Simulation summary

Calculations on MnNb2S6 (C2/m) with r2SCAN+rVV10 yield an isochoric heat capacity (50 K) of 32.4 J/(mol K), an isochoric heat capacity (100 K) of 93.6 J/(mol K), an isochoric heat capacity (200 K) of 169.2 J/(mol K), an isochoric heat capacity (298 K) of 196.2 J/(mol K), an isochoric heat capacity (600 K) of 216.9 J/(mol K) and an isochoric heat capacity (1000 K) of 221.4 J/(mol K). Calculations on HfZrCuIn (P4mm) with r2SCAN yield an energy above hull of 103 meV/atom, a cohesive energy of 4.80 eV/atom, a states at Fermi level of 0.63 per eV per atom, an unenhanced Sommerfeld coefficient of 5.92 mJ/(mol K²), a density of 9.69 g/cm³ and a formation energy with spin-orbit coupling of -0.213 eV/atom. With r2SCAN, we obtain for WPd6Cu5 (Cmmm) an energy above hull of 38 meV/atom, a cohesive energy of 4.41 eV/atom, a states at Fermi level of 0.46 per eV per atom, an unenhanced Sommerfeld coefficient of 13.1 mJ/(mol K²), a density of 11.61 g/cm³ and a formation energy with spin-orbit coupling of -0.073 eV/atom. With r2SCAN+rVV10, we obtain for amorphous Si44Ge19Te37 (remark: a learned potential made the glass) a vibrational entropy at 300 K of 4.15 k_B per atom and a zero-point energy of 37.8 meV/atom. Calculations on RuIrGa2 (Fm-3m) with PBEsol+DMFT yield an electronic heat capacity coefficient γ of 2.672 mJ/(mol K²). With r2SCAN+rVV10, harmonic, at constant volume, we obtain for Ga4Sb3As (P-43m) a harmonic heat capacity at 298 K by r2SCAN of 188.8 J/(mol K). Calculations on ReIr2 (Cmcm) with r2SCAN yield an energy above hull of 0.0 meV/atom, a cohesive energy of 7.51 eV/atom, a states at Fermi level of 0.51 per eV per atom, an unenhanced Sommerfeld coefficient of 3.60 mJ/(mol K²), a density of 22.16 g/cm³ and a formation energy with spin-orbit coupling of -0.231 eV/atom. Calculations on ScCuZn11 (C2/m) with r2SCAN yield an energy above hull of 0.0 meV/atom, a cohesive energy of 2.04 eV/atom, a states at Fermi level of 0.24 per eV per atom, an unenhanced Sommerfeld coefficient of 7.4 mJ/(mol K²) and a density of 7.33 g/cm³. Calculations on CaCoC (P2_1/c) with r2SCAN yield an energy above hull of 34 meV/atom, a cohesive energy of 4.93 eV/atom, a states at Fermi level of 0.14 per eV per atom, an unenhanced Sommerfeld coefficient of 0.96 mJ/(mol K²) and a density of 4.29 g/cm³. With r2SCAN, we obtain for Sc4W2Sn3C3 (C2/c) an energy above hull of 0.0 meV/atom, a cohesive energy of 5.96 eV/atom, a states at Fermi level of 0.24 per eV per atom, an unenhanced Sommerfeld coefficient of 6.7 mJ/(mol K²), a density of 7.92 g/cm³ and a formation energy with spin-orbit coupling of -0.566 eV/atom. Calculations on an ultrathin sheet of Ni5AlSe2 (I4/mmm) (1 layer) with PBEsol+DMFT yield an electronic heat capacity coefficient γ of 11.696 mJ/(mol K²). Calculations on Fe3MnSi4 (R3) with PBEsol+DMFT yield an electronic heat capacity coefficient γ of 35.576 mJ/(mol K²). With r2SCAN+rVV10, we obtain for amorphous 21.3Ga2O3–20.6In2O3–41.1SnO2–17ZnO (mol%) (remark: a learned potential made the glass) a vibrational entropy at 300 K of 2.50 k_B per atom and a zero-point energy of 65.8 meV/atom. With PBEsol, we obtain for RbLiSe (P4/nmm) a lowest optical phonon at the zone centre (negative if imaginary) of 68.27 cm⁻¹, a mean linear thermal expansion coefficient at 300 K of 28.61 10⁻⁶/K, a thermal expansion coefficient across the c axis at 300 K of 29.78 10⁻⁶/K, a thermal expansion coefficient along the c axis at 300 K of 26.28 10⁻⁶/K, a mean Grüneisen parameter at 300 K of 1.355 and a heat capacity at constant pressure at 300 K of 72.51 J/(mol K). With r2SCAN, we obtain for Sc3TaFe8 (P3m1) an energy above hull of 18 meV/atom, a cohesive energy of 4.92 eV/atom, a states at Fermi level of 0.31 per eV per atom, an unenhanced Sommerfeld coefficient of 8.9 mJ/(mol K²), a density of 7.38 g/cm³ and a formation energy with spin-orbit coupling of -0.142 eV/atom. With r2SCAN, we obtain for TiRhZn2 (P2_1/m) an energy above hull of 71 meV/atom, a cohesive energy of 3.74 eV/atom, a states at Fermi level of 0.54 per eV per atom, an unenhanced Sommerfeld coefficient of 5.04 mJ/(mol K²) and a density of 8.20 g/cm³. Calculations on Zr2Si (I4/mcm) with r2SCAN yield an isochoric heat capacity (50 K) of 12.0 J/(mol K), an isochoric heat capacity (100 K) of 38.1 J/(mol K), an isochoric heat capacity (200 K) of 61.2 J/(mol K), an isochoric heat capacity (298 K) of 68.1 J/(mol K), an isochoric heat capacity (600 K) of 72.9 J/(mol K) and an isochoric heat capacity (1000 K) of 74.1 J/(mol K). With r2SCAN, we obtain for HfNi4Ru (F-43m) an energy above hull of 65 meV/atom, a cohesive energy of 5.48 eV/atom, a states at Fermi level of 1.26 per eV per atom, an unenhanced Sommerfeld coefficient of 17.88 mJ/(mol K²), a density of 11.39 g/cm³ and a formation energy with spin-orbit coupling of -0.272 eV/atom. With r2SCAN, we obtain for Sc6AsP5 (C2/m) an energy above hull of 3 meV/atom, a cohesive energy of 5.34 eV/atom, a states at Fermi level of 0.11 per eV per atom, an unenhanced Sommerfeld coefficient of 3.0 mJ/(mol K²) and a density of 3.62 g/cm³. With r2SCAN+rVV10, we obtain for Ba8NiPd2 (C2/m) an energy above hull of 78 meV/atom, a cohesive energy of 3.03 eV/atom, a states at Fermi level of 0.64 per eV per atom, an unenhanced Sommerfeld coefficient of 16.7 mJ/(mol K²) and a density of 4.40 g/cm³. Calculations on Sr2PdSn (Amm2) with r2SCAN yield an energy above hull of 106 meV/atom, a cohesive energy of 3.41 eV/atom, a states at Fermi level of 0.60 per eV per atom, an unenhanced Sommerfeld coefficient of 5.64 mJ/(mol K²), a density of 5.16 g/cm³ and a formation energy with spin-orbit coupling of -0.667 eV/atom. With PBEsol+DMFT, we obtain for Mg2Co10As3P (C2) an electronic heat capacity coefficient γ of 103.07 mJ/(mol K²). With r2SCAN+U+rVV10, we obtain for Ca2NiO3Br (P4/nmm) an energy above hull of 41 meV/atom, a states at Fermi level of 0.15 per eV per atom, an unenhanced Sommerfeld coefficient of 2.52 mJ/(mol K²) and a density of 4.29 g/cm³. With r2SCAN+U+rVV10, we obtain for Rb3LiMn2Cl9 (P-3m1) an energy above hull of 2 meV/atom, a states at Fermi level of 0.14 per eV per atom, an unenhanced Sommerfeld coefficient of 4.8 mJ/(mol K²) and a density of 3.15 g/cm³. With r2SCAN, we obtain for Ga2Al3Sb5 (C2) a lowest optical phonon at the zone centre (negative if imaginary) of 73.94 cm⁻¹, a mean linear thermal expansion coefficient at 300 K of 5.259 10⁻⁶/K, a mean Grüneisen parameter at 300 K of 0.663, a heat capacity at constant pressure at 300 K of 231.9 J/(mol K) and an entropy at 298.15 K of 343.6 J/(mol K). Calculations on Co4Ir3 (I4/mmm) with r2SCAN yield an energy above hull of 57 meV/atom, a cohesive energy of 5.70 eV/atom, a states at Fermi level of 0.97 per eV per atom, an unenhanced Sommerfeld coefficient of 15.96 mJ/(mol K²), a density of 15.38 g/cm³ and a formation energy with spin-orbit coupling of 0.051 eV/atom. Calculations on Ta3Nb3Rh2 (R32) with r2SCAN yield an energy above hull of 1 meV/atom, a cohesive energy of 7.10 eV/atom, a states at Fermi level of 0.45 per eV per atom, an unenhanced Sommerfeld coefficient of 8.40 mJ/(mol K²), a density of 12.53 g/cm³ and a formation energy with spin-orbit coupling of -0.344 eV/atom. Calculations on sodium tetrafluoroaurate (NaAuF4) (I4/mcm) with r2SCAN yield a vibrational entropy (50 K) of 18.6 J/(mol K), a vibrational entropy (100 K) of 55.2 J/(mol K), a vibrational entropy (200 K) of 120.0 J/(mol K), a vibrational entropy (298 K) of 167.4 J/(mol K), a vibrational entropy (600 K) of 263.4 J/(mol K) and a vibrational entropy (1000 K) of 337.2 J/(mol K). Calculations on Sc12AgIn3 (P4/mmm) with r2SCAN yield an energy above hull of 46 meV/atom, a cohesive energy of 3.93 eV/atom, a states at Fermi level of 0.80 per eV per atom, an unenhanced Sommerfeld coefficient of 30.1 mJ/(mol K²) and a density of 4.51 g/cm³. Calculations on Ni6ZnAl8 (R-3) with r2SCAN yield an energy above hull of 33 meV/atom, a cohesive energy of 4.45 eV/atom, a states at Fermi level of 0.26 per eV per atom, an unenhanced Sommerfeld coefficient of 9.2 mJ/(mol K²) and a density of 5.19 g/cm³. With PBEsol+DMFT, we obtain for Re2VS4Se2 (P3m1) an electronic heat capacity coefficient γ of 30.906 mJ/(mol K²). With r2SCAN+U, we obtain for La5V2O12 (C2) a vibrational entropy (50 K) of 30 J/(mol K), a vibrational entropy (100 K) of 108 J/(mol K), a vibrational entropy (200 K) of 277 J/(mol K), a vibrational entropy (298 K) of 418 J/(mol K), a vibrational entropy (600 K) of 712 J/(mol K) and a vibrational entropy (1000 K) of 944 J/(mol K).